r2SCAN gives holmium(III) nitride [Fm3̄m] (absolute temperature 600 K) a cubic forces at classical thermal displacements percent of harmonic of 16, a four phonon percent of heat carrying phonons scattering of 21 and a tunnelling percent of conductivity of 2.
r2SCAN gives the AgScCr₂O₈ (100) surface [I4̄m2] (outermost layer O, subsurface O and AgScCr₂O₄) a tensile surface stress averaged over directions of 0.3 N/m.